Simulation summary

Hg4Sb4O5Br6 in P21/c / DFT-r2SCAN / unit cell volume: 1096 Å³ / number of atoms in the cell: 38 / volume per atom: 28.85 Å³
La2Cu2SbP in P-6m2 / DFT-PBEsol / unit cell volume (6 atoms): 130.0 Å³ / volume per atom: 21.67 Å³
antiperovskite Sr₃SnO in Pm-3m / r2SCAN+rVV10 / unit cell volume (Z = 1): 134.4 Å³ / volume per atom: 26.88 Å³
CoNi₄Cu₃ in Cmm2 / EAM (force field) / unit cell volume (Z = 2): 180.0 Å³
Zn₇RuO₂(O₂)₇ in P1 / DFT-r2SCAN / unit cell volume: 234.5 Å³ / number of atoms in the cell: 24 / volume per atom: 9.770 Å³
calcia (CaO) in P6₃mc / DFT-PBEsol / unit cell volume: 139.3 Å³ / number of formula units Z: 4
Hg₃STeSe in Cc / r2SCAN+D3(BJ)-ATM / unit cell volume: 713.6 Å³ / number of atoms in the cell: 24
Li₃Rh₃In₂ in Pn-3m / DFT-r2SCAN / unit cell volume: 237.9 Å³ / number of atoms in the cell: 16
ScAl₂N₃ in P3m1 / DFT-PBEsol / unit cell volume (Z = 1): 70.22 Å³ / volume per atom: 11.70 Å³
Zn₂(CO₃)S in P2 / r2SCAN+rVV10 / unit cell volume: 863.1 Å³ / number of formula units Z: 10 / volume per atom: 12.33 Å³
Y2Mo3Ge4 in P21/c / DFT-r2SCAN / unit cell volume: 318.6 Å³ / number of formula units Z: 2
TiHfO₄ in I4₁/a / DFT-r2SCAN / unit cell volume: 254.7 Å³ / number of atoms in the cell: 24
VFe₂ZnN in P4/mmm / DFT-r2SCAN (remark: not the ground state) / unit cell volume: 57.04 Å³ / number of formula units Z: 1
MgCoGa in P4122 / DFT-r2SCAN / unit cell volume (Z = 4): 175.2 Å³ / volume per atom: 14.60 Å³
Al₅P₂AsSb₂ in P1 / DFT-HSE06 / unit cell volume: 482.9 Å³ / number of formula units Z: 2
BiNi2AlO6 in Pna21 / r2SCAN+U+rVV10 / unit cell volume: 440.0 Å³ / number of atoms in the cell: 40
Li₂MnTeO₆ in C2 / DFT-r2SCAN / unit cell volume: 213.6 Å³ / number of atoms in the cell: 20
Mg3ScO3N in P4/mmm / DFT-HSE06 / unit cell volume: 79.60 Å³ / number of formula units Z: 1
LiZrPtGa in F-43m / DFT-PBEsol / unit cell volume (16 atoms): 246.3 Å³
Cu3GaN in Pm-3m / PET-OMAD-S (machine-learned potential) / unit cell volume: 60.14 Å³ / number of atoms in the cell: 5 / volume per atom: 12.03 Å³
antimony sulfide iodide (SbSI) in Pnma / SevenNet-0+D3(BJ) (machine-learned potential) / unit cell volume: 347.2 Å³ / number of atoms in the cell: 12
Ta₄MnS₈ in P6₃/mmc / DFT-PBEsol (remark: not the ground state) / unit cell volume (Z = 2): 447.8 Å³ / volume per atom: 17.22 Å³
HfRuIrAl in F-43m / DFT-PBEsol / unit cell volume: 241.7 Å³ / number of atoms in the cell: 16
α-zirconium / CHGNet 0.3.0 (machine-learned potential) / unit cell volume (2 atoms): 46.91 Å³
YAgOTe in P4/nmm / DFT-r2SCAN / unit cell volume: 163.4 Å³ / number of formula units Z: 2
lanthanum hexaboride (LaB₆) in Pm-3m / MACE-MPA-0 (machine-learned potential) / unit cell volume: 72.81 Å³ / number of atoms in the cell: 7
Ni₃Zn in Pm-3m / DFT-r2SCAN / unit cell volume: 44.08 Å³ / number of atoms in the cell: 4
pyrochlore lutetium stannate / DFT-HSE06 / unit cell volume (88 atoms): 1093 Å³
ScPtNiSn in F-43m / r2SCAN+rVV10 / unit cell volume: 260.4 Å³ / number of formula units Z: 4
FeSi-type osmium monosilicide / r2SCAN+rVV10 / unit cell volume (Z = 4): 107.6 Å³
SiH₂Br₂ in P2₁/m / r2SCAN+D4 / unit cell volume: 251.4 Å³ / number of formula units Z: 2
Al₂SeS in P-6m2 / PBE+D3 / unit cell volume: 187.5 Å³ / number of atoms in the cell: 8 / volume per atom: 23.44 Å³